Calculated properties

r2SCAN meta-GGA predicts that Nb6LaK2Cl18 [R-3, No. 148] has an energy above the hull (EAH) of 12 meV atom⁻¹, a cohesive energy of 4.32 eV/atom and a mass per unit volume of 3.52 g cm⁻³.

r²SCAN+U gives AgZnCoF6 [Cc] an energy above the hull (EAH) of 34 meV atom⁻¹ and a mass per unit volume of 4.78 g cm⁻³.

r²SCAN+rVV10 predicts that C13H12N4O2 [P-1, No. 2] has an energy above the hull (EAH) of 241 meV atom⁻¹, a cohesive energy of 5.05 eV/atom and a mass per unit volume of 1.50 g cm⁻³.

r²SCAN+rVV10 gives ordered In0.5Al0.5Se [Cm, No. 8] an energy above the hull (EAH) of 68 meV atom⁻¹, a cohesive energy of 3.72 eV/atom and a mass per unit volume of 4.68 g cm⁻³.

r2SCAN meta-GGA predicts that HfNa2Ge2O7 [P-1, No. 2] has an energy above the hull (EAH) of 0.0 meV atom⁻¹, a cohesive energy of 5.42 eV/atom, a mass per unit volume of 5.00 g cm⁻³ and an energy of formation including the spin-orbit interaction of -2.402 eV/atom.

r²SCAN+U gives MnK2Cl2F2 [I4/mmm, No. 139] an energy above the hull (EAH) of 0.0 meV atom⁻¹ and a mass per unit volume of 2.79 g cm⁻³.

r²SCAN+rVV10 predicts that K2TlCaCl6 [P21/c] has an energy above the hull (EAH) of 74 meV atom⁻¹, a cohesive energy of 3.46 eV/atom, a mass per unit volume of 3.11 g cm⁻³ and an energy of formation including the spin-orbit interaction of -2.022 eV/atom.

r²SCAN+rVV10 predicts that AgCs4Br3 [Cmmm, No. 65] has an energy above the hull (EAH) of 96 meV atom⁻¹, a cohesive energy of 2.79 eV/atom and a mass per unit volume of 3.79 g cm⁻³.

r²SCAN+rVV10 gives Pu2AcK3Te6 [C2/m, No. 12] an energy above the hull (EAH) of 4 meV atom⁻¹, a cohesive energy of 3.97 eV/atom, a mass per unit volume of 5.82 g cm⁻³ and an energy of formation including the spin-orbit interaction of -1.532 eV/atom.

r²SCAN+rVV10 predicts that C6H16CaN14O10 [P-1, No. 2] has an energy above the hull (EAH) of 262 meV atom⁻¹, a cohesive energy of 4.41 eV/atom and a mass per unit volume of 1.70 g cm⁻³.

r²SCAN+rVV10 gives TcI4 [P2/c, No. 13] an energy above the hull (EAH) of 0.0 meV atom⁻¹, a cohesive energy of 2.71 eV/atom, a mass per unit volume of 5.55 g cm⁻³ and an energy of formation including the spin-orbit interaction of -0.208 eV/atom.

r2SCAN meta-GGA gives NaCs2AsO4 [P2_1/m, No. 11] an energy above the hull (EAH) of 0.0 meV atom⁻¹, a cohesive energy of 3.97 eV/atom and a mass per unit volume of 4.60 g cm⁻³.

r2SCAN meta-GGA gives Am2CaRa3O9 [P-3m1, No. 164] an energy above the hull (EAH) of 0.0 meV atom⁻¹, a cohesive energy of 5.36 eV/atom, a mass per unit volume of 8.91 g cm⁻³ and an energy of formation including the spin-orbit interaction of -3.003 eV/atom.

r²SCAN+rVV10 predicts that Tl2CeAg2S4 [C2/m] has an energy above the hull (EAH) of 0.0 meV atom⁻¹, a cohesive energy of 3.98 eV/atom, a mass per unit volume of 6.85 g cm⁻³ and an energy of formation including the spin-orbit interaction of -0.866 eV/atom.

r²SCAN+rVV10 predicts that C2H4N4O3S [P2_1/c, No. 14] has an energy above the hull (EAH) of 451 meV atom⁻¹, a cohesive energy of 4.18 eV/atom and a mass per unit volume of 1.90 g cm⁻³.

r2SCAN meta-GGA gives Zn7O12As2 [Imma, No. 74] an energy above the hull (EAH) of 0.0 meV atom⁻¹, a cohesive energy of 3.96 eV/atom and a mass per unit volume of 5.93 g cm⁻³.

r²SCAN+rVV10 predicts that CuLi2IBr2 [Cmc2_1, No. 36] has an energy above the hull (EAH) of 68 meV atom⁻¹, a cohesive energy of 3.12 eV/atom, a mass per unit volume of 3.94 g cm⁻³ and an energy of formation including the spin-orbit interaction of -1.147 eV/atom.

r²SCAN+rVV10 predicts that C12H10ClF3O3 [P-1, No. 2] has an energy above the hull (EAH) of 296 meV atom⁻¹, a cohesive energy of 4.89 eV/atom and a mass per unit volume of 1.63 g cm⁻³.

r²SCAN+rVV10 gives UPb3Na2S6 [C2/m, No. 12] an energy above the hull (EAH) of 12 meV atom⁻¹, a cohesive energy of 4.17 eV/atom, a mass per unit volume of 6.17 g cm⁻³ and an energy of formation including the spin-orbit interaction of -1.107 eV/atom.

r2SCAN meta-GGA predicts that Pt2NaSe3 [P-3m1, No. 164] has an energy above the hull (EAH) of 0.0 meV atom⁻¹, a cohesive energy of 4.01 eV/atom, a mass per unit volume of 7.83 g cm⁻³ and an energy of formation including the spin-orbit interaction of -0.655 eV/atom.

r2SCAN meta-GGA gives NbVIr2Ge2 [Pm] an energy above the hull (EAH) of 13 meV atom⁻¹, a cohesive energy of 6.15 eV/atom, a mass per unit volume of 10.92 g cm⁻³ and an energy of formation including the spin-orbit interaction of -0.627 eV/atom.

As measured, TiMnO3 (pyrophanite, R-3) has a density of 4.54 g/cm³ (specific gravity of mineral). r²SCAN+U gives TiMnO3 [Cmcm, No. 63] an energy above the hull (EAH) of 86 meV atom⁻¹ and a mass per unit volume of 3.27 g cm⁻³.

r2SCAN meta-GGA gives AuLaO2 [R-3m, No. 166] an energy above the hull (EAH) of 62 meV atom⁻¹, a cohesive energy of 5.63 eV/atom, a mass per unit volume of 7.88 g cm⁻³ and an energy of formation including the spin-orbit interaction of -2.362 eV/atom.

r²SCAN+rVV10 predicts that CsLiCeTe3 [P21/m] has an energy above the hull (EAH) of 67 meV atom⁻¹, a cohesive energy of 3.73 eV/atom, a mass per unit volume of 4.80 g cm⁻³ and an energy of formation including the spin-orbit interaction of -1.360 eV/atom.

r2SCAN meta-GGA predicts that Li2CeSc2Se6 [C2/m] has an energy above the hull (EAH) of 54 meV atom⁻¹, a cohesive energy of 4.56 eV/atom and a mass per unit volume of 4.56 g cm⁻³.

r2SCAN meta-GGA predicts that LiAgIn2S4 [I-4] has an energy above the hull (EAH) of 0.0 meV atom⁻¹, a cohesive energy of 3.49 eV/atom and a mass per unit volume of 4.13 g cm⁻³.

r²SCAN+U predicts that VAl3Ac4O12 [Im-3m, No. 229] has an energy above the hull (EAH) of 4 meV atom⁻¹, a mass per unit volume of 8.68 g cm⁻³ and an energy of formation including the spin-orbit interaction of -3.571 eV/atom.

Experiment gives SiAs (C2/m) a density of 3.76 g/cm³. r²SCAN+rVV10 predicts that SiAs [R-3m, No. 166] has an energy above the hull (EAH) of 15 meV atom⁻¹, a cohesive energy of 4.04 eV/atom and a mass per unit volume of 3.76 g cm⁻³.

r2SCAN meta-GGA gives InBa2F8 [C2/m, No. 12] an energy above the hull (EAH) of 98 meV atom⁻¹, a cohesive energy of 4.49 eV/atom and a mass per unit volume of 5.38 g cm⁻³.

r²SCAN+rVV10 gives C16H26N2S2 [P-1, No. 2] an energy above the hull (EAH) of 138 meV atom⁻¹, a cohesive energy of 4.42 eV/atom and a mass per unit volume of 1.27 g cm⁻³.

r²SCAN+U+rVV10 gives MnLiKBr4 [P2_1/m, No. 11] an energy above the hull (EAH) of 74 meV atom⁻¹ and a mass per unit volume of 3.41 g cm⁻³.

r²SCAN+rVV10 predicts that Fr5AgSb2 [R-3m] has an energy above the hull (EAH) of 0.0 meV atom⁻¹, a mass per unit volume of 6.48 g cm⁻³ and an energy of formation including the spin-orbit interaction of -0.495 eV/atom.